| compound | space group | system | theory | result |
|---|---|---|---|---|
| monoclinic ZrMo2O8 | C2/c | - | r²SCAN | rms displacement at 298 K (Zr, a) 0.063 Å; rms displacement at 298 K (Zr, b) 0.069 Å; rms displacement at 298 K (Zr, c) 0.064 Å; rms displacement at 298 K (Mo, a) 0.082 Å; rms displacement at 298 K (Mo, b) 0.087 Å; rms displacement at 298 K (Mo, c) 0.070 Å |
| L12 Pt3In | - | - | r²SCAN | permittivity at 633 nm (ε1) 3.1; permittivity at 633 nm (ε2) 42 |
| BaNb3O6(0001) slab | P6_3/mcm | - | r²SCAN | surface energy 1.0 J/m2 |
| Cd2GeSe4 | I-42m | +1.6% biaxial strain in the (001) plane | PBEsol | energy relative to the unstrained cell 1.090 meV/atom; mean in-plane stress, positive in tension 0.398 GPa |
| Zr4RuAlN2 | P-6m2 | - | TM | density of states within about 0.2 eV of the Fermi level 0.491 states/eV per atom |
| Co2S | Cmcm | shear strain of +4.5% between the [001] and [100] directions | r²SCAN+D3(BJ) | mean distance to the nearest neighbour 2.148 Å; shortest distance from S to its first shell of neighbours 2.141 Å; longest distance from S to its first shell of neighbours 2.162 Å |
| Ca3Mn2Ge3O12 | I4_1/a | 600 K | r²SCAN+U | median free path (heat carriers) 15 nm; median speed (heat carriers) 3.6 km/s; median lifetime (heat carriers) 3.7 ps |
| Mg2RhIrO6 | R3 | - | r²SCAN | mean phonon frequency (Mg) 325 cm-1; mean phonon frequency (Rh) 240 cm-1; mean phonon frequency (Ir) 192 cm-1; mean phonon frequency (O) 458 cm-1 |